When the (101) surface plane of rammelsbergite (NiAs$_2$) (outermost layer As, subsurface Ni) is calculated with r²SCAN, the work function φ is 5.09 eV. We ran r²SCAN on the (20$\bar{1}$) surface plane of Fe$_3$TcO$_8$ (No. 5) and found that its work function φ is 6.22 eV. We ran r²SCAN on the (0001) surface plane of hexagonal close-packed Pt and found that its work function φ is 5.82 eV. When Pt (fcc, Fm-3m) is measured, the work function is 5.65 eV (polycrystal). We ran r²SCAN on the (100) surface of Ni3Al7 (Im-3m) (ending in NiAl4 over Ni4Al4) and found that its work function φ is 4.07 eV. We ran optPBE-vdW on the (101) surface plane of Sr$_5$AgZn$_4$ (No. 123) (3.7 Å film) and found that its work function φ is 3.10 eV. When the (110) surface plane of Y$_2$ZnIn (No. 123) (12.7 Å film) is calculated with EV93, the work function φ is 3.26 eV. We ran r²SCAN+rVV10 on the (100) surface plane of La$_2$IrGa (No. 11) and found that its work function φ is 3.17 eV. We ran GGA-PBEsol on the (10$\bar{1}$7) surface plane of Pd$_3$Ge$_4$ (No. 166) and found that its work function φ is 4.68 eV. We ran r²SCAN on the (111) surface plane of perovskite-type SmRh$_3$B (outermost layer SmRh$_3$, subsurface B) and found that its work function φ is 4.15 eV. When the (01-12) surface of SnTe2 (P-3m1) is calculated with r²SCAN+rVV10, the work function φ is 5.29 eV. When the (100) surface plane of PdNiP (No. 129) (14.3 Å film) is calculated with LDA, the work function φ is 5.37 eV. We ran LDA on the (101) surface plane of Fe$_3$B$_2$ (No. 127) (7.5 Å film) and found that its work function φ is 4.65 eV.